r²SCAN gives PbSn₃Se₄ (No. 65) a cell volume V (16 atoms) of 443.9 Å³.
GFN1-xTB (tight binding) predicts that Ga₂AlP₃ (No. 44) has a unit cell volume of 265.4 Å³ and a number of atoms in the cell of 12.
r²SCAN predicts that MgS (P63/mmc) has a unit cell volume of 84.44 Å³ and a number of formula units Z of 2.
HSE06 gives Ir₂Al₂Ge (No. 164) a volume of the unit cell of 77.41 Å³ and a number of atoms in the cell of 5.
r2SCAN+rVV10 gives CaB2C6 (Fmm2) a unit cell volume of 406.1 Å³ and a number of atoms in the cell of 36.
r2SCAN+SOC gives Ti₂VC₂Si (No. 156) a volume of the unit cell (Z = 2) of 137.4 Å³ and a volume per atom of 11.45 Å³.
r²SCAN predicts that Ge₃Si₉N₁₆ (No. 174) has a unit cell volume of 303.8 Å³ and a number of formula units Z of 1.
SevenNet-l3i5 (machine-learned potential) predicts that SnO₂ (No. 137) has a unit cell volume of 71.45 Å³ and a number of atoms in the cell of 6.